Computed values

Task: estimate the r2SCAN+U result for Rb₃TlPu₂O₉ (#164).
Answer: average Rb Bader charge 0.87 e, average Tl Bader charge 0.98 e, average Pu Bader charge 2.70 e and average O Bader charge -1.00 e

Q: What does r2SCAN+rVV10 give for SnZnSe₂ (#186)?
A: The formation energy is -0.54 eV atom⁻¹.

Q: What does r2SCAN+rVV10 give for CHLiO2 (C2/c)?
A: The average volume of lithium atoms by Bader partitioning is 3.1 Å^3, the average volume of hydrogen atoms by Bader partitioning is 7.9 Å^3, the average volume of carbon atoms by Bader partitioning is 6.3 Å^3 and the average volume of oxygen atoms by Bader partitioning is 18.5 Å^3.

Task: estimate the r2SCAN+rVV10 result for Rb₂LiIrCl₆ (#164).
Answer: me* in the ab plane 1.0 m0 and c-axis electron effective mass 9.5 m0